Calculations on Ce2PaUN4 in P2/m with DFT (r2SCAN) yield a Fermi-level density of states g(EF) in the presence of SOC of 0.59 per eV per atom.
With r2SCAN+rVV10, we obtain for VBi in Pmma a Fermi-level density of states g(EF) in the presence of SOC of 0.52 per eV per atom.
With r2SCAN+rVV10, we obtain for Bi2Cu2InO4Te2 in I4/mmm a Fermi-level density of states g(EF) in the presence of SOC of 0.16 per eV per atom.
Calculations on MnIr5 in P2/m with DFT (r2SCAN) yield a Fermi-level density of states g(EF) in the presence of SOC of 0.75 per eV per atom and an E_coh with spin-orbit coupling of 6.03 eV per atom.
With DFT (r2SCAN), we obtain for VPt14Zn in P4/mmm a Fermi-level density of states g(EF) in the presence of SOC of 1.10 per eV per atom and an E_coh with spin-orbit coupling of 5.11 eV per atom.
With DFT (r2SCAN), we obtain for C49 hafnium disilicide in Cmcm a Fermi-level density of states g(EF) in the presence of SOC of 0.22 per eV per atom and an E_coh with spin-orbit coupling of 5.67 eV per atom.
With DFT (r2SCAN), we obtain for EuAlSn in P63/mmc a Fermi-level density of states g(EF) in the presence of SOC of 0.33 per eV per atom.
With r2SCAN+rVV10, we obtain for YbBi2O4 in P21/m a Fermi-level density of states g(EF) in the presence of SOC of 0.73 per eV per atom.
With DFT (r2SCAN), we obtain for Mg2Pt5Si in Pbam a Fermi-level density of states g(EF) in the presence of SOC of 0.15 per eV per atom and an E_coh with spin-orbit coupling of 5.01 eV per atom.
Calculations on Ba6PTe2Br3 in C2/m with r2SCAN+rVV10 yield a Fermi-level density of states g(EF) in the presence of SOC of 0.37 per eV per atom.
Calculations on Y6WTe2 in P-62m with r2SCAN+rVV10 yield a Fermi-level density of states g(EF) in the presence of SOC of 0.78 per eV per atom.
With DFT (r2SCAN), we obtain for Sr8CuAu2 in C2/m a Fermi-level density of states g(EF) in the presence of SOC of 0.85 per eV per atom.
With DFT (r2SCAN), we obtain for BaCaSn3 in Cmce a Fermi-level density of states g(EF) in the presence of SOC of 0.12 per eV per atom.
Calculations on Ni3Ir in P63/mmc with DFT (r2SCAN) yield a Fermi-level density of states g(EF) in the presence of SOC of 1.33 per eV per atom and an E_coh with spin-orbit coupling of 4.98 eV per atom.
With DFT (r2SCAN), we obtain for ScPd2Pt5 in I4/mmm a Fermi-level density of states g(EF) in the presence of SOC of 1.03 per eV per atom.
With DFT (r2SCAN), we obtain for La3Pt4Ge2 in C2/m a Fermi-level density of states g(EF) in the presence of SOC of 0.57 per eV per atom.
Calculations on Ni2Pd9Bi in P4/mmm with DFT (r2SCAN) yield a Fermi-level density of states g(EF) in the presence of SOC of 0.88 per eV per atom.
Calculations on RuRh6Pt5 in Immm with DFT (r2SCAN) yield a Fermi-level density of states g(EF) in the presence of SOC of 1.32 per eV per atom and an E_coh with spin-orbit coupling of 5.31 eV per atom.
With DFT (r2SCAN), we obtain for Fe3Sn in I4/mmm a Fermi-level density of states g(EF) in the presence of SOC of 0.59 per eV per atom.
With DFT (r2SCAN), we obtain for Sr5Au2Ge2 in Cmce a Fermi-level density of states g(EF) in the presence of SOC of 0.61 per eV per atom.
Calculations on CoPtS4 in C2/m with r2SCAN+rVV10 yield a Fermi-level density of states g(EF) in the presence of SOC of 0.25 per eV per atom and an E_coh with spin-orbit coupling of 4.18 eV per atom.
Calculations on Sc4SbTe2Se in P2/m with DFT (r2SCAN) yield a Fermi-level density of states g(EF) in the presence of SOC of 0.56 per eV per atom.
With r2SCAN+rVV10, we obtain for nickel monotelluride in R-3m a Fermi-level density of states g(EF) in the presence of SOC of 0.69 per eV per atom.
Calculations on Li3Pa3USe8 in R-3m with DFT (r2SCAN) yield a Fermi-level density of states g(EF) in the presence of SOC of 0.46 per eV per atom.